Simulation summary

| compound | functional | barrier height for electrons going from ZrS2 to ZrSSe [eV] |
|---|---|---|
| ZrSSe on ZrS2 | r²SCAN+rVV10 with HSE06 band edges | 0.0510 |